DFT results

Pd4Se (001)/NaI (100) junction by r²SCAN+rVV10 (remark: this method failed a lab check: work of separation) => work of separation per unit area 0.90 J/m^2
RuAl2 (111)/cubic La2O3 (110) junction by r²SCAN+rVV10 => work of separation per unit area 1.85 J/m^2, minimum atom–atom distance between film and substrate 1.78 Å, interface dipole Δ 3.06 eV
Mg (0001)/TaN (10-11) (P-6m2) junction, coincidence cell 2 by r²SCAN+rVV10 => work of separation per unit area 2.56 J/m^2, minimum atom–atom distance between film and substrate 2.58 Å, contact potential Vc -0.428 eV
ZnO (11-20)/GaP (110) junction, coincidence cell 2 by r²SCAN+rVV10 => work of separation per unit area 0.849 J/m^2, minimum atom–atom distance between film and substrate 1.69 Å, interface dipole Δ -0.678 eV
FeNi3 (100)/SrO (100) junction by r²SCAN+rVV10 (remark: this method failed a lab check: work of separation) => work of separation per unit area 1.58 J/m^2
SrS (100)/cubic GeTe (100) junction, coincidence cell 2 by r²SCAN+rVV10 => work of separation per unit area 0.441 J/m^2, minimum atom–atom distance between film and substrate 2.49 Å, interface dipole Δ -0.901 eV
CuAlTe2 (110)/BaSnO3 (110) junction by r²SCAN+rVV10 => work of separation per unit area 1.41 J/m^2, minimum atom–atom distance between film and substrate 1.76 Å, interface dipole Δ 0.507 eV
YOF (0001)/CuCl (111)A junction by r²SCAN+rVV10 => work of separation per unit area 0.46 J/m^2, minimum atom–atom distance between film and substrate 2.32 Å, interface dipole Δ -0.39 eV